First-principles data

Calculations on YMg11Pt (C2/m) with DFT (r2SCAN) yield a stiffness coefficient c11 of 96.2 GPa, a stiffness coefficient c12 of 24.8 GPa, a stiffness coefficient c13 of 23.5 GPa, a stiffness coefficient c22 of 81.1 GPa, a stiffness coefficient c23 of 42.4 GPa and a stiffness coefficient c33 of 84.7 GPa.
Calculations on La2W3Si4 (P21/c) with DFT (r2SCAN) yield a stiffness coefficient c46 of -0.9 GPa.
With r2SCAN+rVV10, we obtain for Sn4SeS3 (Pm) a stiffness coefficient c44 of 24.4 GPa, a stiffness coefficient c55 of 23.8 GPa, a stiffness coefficient c66 of 37.1 GPa, a stiffness coefficient c15 of 0.7 GPa, a stiffness coefficient c25 of 0.3 GPa and a stiffness coefficient c35 of 0.6 GPa.
With DFT (r2SCAN), we obtain for Cu2Mn3TiS8 (R-3m) a stiffness coefficient c11 of 139 GPa, a stiffness coefficient c12 of 65.5 GPa, a stiffness coefficient c13 of 58.1 GPa, a stiffness coefficient c33 of 146 GPa, a stiffness coefficient c44 of 30.8 GPa and a stiffness coefficient c14 of 11.9 GPa.
Calculations on LaMgAu4Zn2 (R-3m) with DFT (r2SCAN) yield a stiffness coefficient c11 of 150 GPa, a stiffness coefficient c12 of 76.3 GPa, a stiffness coefficient c13 of 68.0 GPa, a stiffness coefficient c33 of 113 GPa, a stiffness coefficient c44 of 27.7 GPa and a stiffness coefficient c14 of -14.9 GPa.
With DFT (r2SCAN), we obtain for La6MgGa (I4/mmm) a stiffness coefficient c11 of 50.0 GPa, a stiffness coefficient c12 of 13.3 GPa, a stiffness coefficient c13 of 28.2 GPa, a stiffness coefficient c33 of 39.7 GPa, a stiffness coefficient c44 of 32.2 GPa and a stiffness coefficient c66 of 18.3 GPa.
Calculations on Ca2Hf7O16 (R-3) with DFT (r2SCAN) yield a stiffness coefficient c11 of 327 GPa, a stiffness coefficient c12 of 135 GPa, a stiffness coefficient c13 of 127 GPa, a stiffness coefficient c33 of 322 GPa, a stiffness coefficient c44 of 107 GPa and a stiffness coefficient c14 of 0.5 GPa.
With DFT (r2SCAN), we obtain for Na2Cu2Si4O11 (P-1) a stiffness coefficient c45 of -5.5 GPa, a stiffness coefficient c46 of -14.7 GPa and a stiffness coefficient c56 of 17.9 GPa.
With r2SCAN+U, we obtain for Sr2LaV3O9 (C2/m) a stiffness coefficient c44 of 103 GPa, a stiffness coefficient c55 of 109 GPa, a stiffness coefficient c66 of 107 GPa, a stiffness coefficient c15 of 6.4 GPa, a stiffness coefficient c25 of 7.4 GPa and a stiffness coefficient c35 of 3.3 GPa.
With DFT (r2SCAN), we obtain for infinite-layer BaCuO2 a stiffness coefficient c11 of 207 GPa, a stiffness coefficient c12 of 101 GPa, a stiffness coefficient c13 of 57.4 GPa, a stiffness coefficient c33 of 179 GPa, a stiffness coefficient c44 of 55.0 GPa and a stiffness coefficient c66 of 85.9 GPa.
Calculations on HfNiRhCu (Pmmm) with DFT (r2SCAN) yield a stiffness coefficient c44 of 113 GPa, a stiffness coefficient c55 of 115 GPa and a stiffness coefficient c66 of 85.6 GPa.
Calculations on Na17Ba14CaN6 (P-1) with DFT (r2SCAN) yield a stiffness coefficient c24 of -0.5 GPa, a stiffness coefficient c25 of 0.1 GPa, a stiffness coefficient c26 of -1.8 GPa, a stiffness coefficient c34 of -0.3 GPa, a stiffness coefficient c35 of -1.2 GPa and a stiffness coefficient c36 of 0.2 GPa.
Calculations on Ni2PdS4 (Fd-3m) with DFT (r2SCAN) yield a stiffness coefficient c11 of 157 GPa, a stiffness coefficient c12 of 98.8 GPa and a stiffness coefficient c44 of 36.4 GPa.
Calculations on ordered CdTe0.75Se0.25 (R3m) with r2SCAN+rVV10 and r2SCAN yield a stiffness coefficient c11 of 67.3 GPa, a stiffness coefficient c12 of 35.4 GPa, a stiffness coefficient c13 of 31.8 GPa, a stiffness coefficient c33 of 71.5 GPa, a stiffness coefficient c44 of 11.7 GPa and a stiffness coefficient c14 of 5.6 GPa.
With DFT (r2SCAN), we obtain for MoAl4 (Cm) a stiffness coefficient c44 of 68.2 GPa, a stiffness coefficient c55 of 72.6 GPa, a stiffness coefficient c66 of 77.4 GPa, a stiffness coefficient c15 of 21.9 GPa, a stiffness coefficient c25 of -0.5 GPa and a stiffness coefficient c35 of 13.4 GPa.
Calculations on Zr2GeSi (P21/m) with DFT (r2SCAN) yield a stiffness coefficient c44 of 137 GPa, a stiffness coefficient c55 of 88.3 GPa, a stiffness coefficient c66 of 67.0 GPa, a stiffness coefficient c15 of 0.4 GPa, a stiffness coefficient c25 of 3.2 GPa and a stiffness coefficient c35 of 4.5 GPa.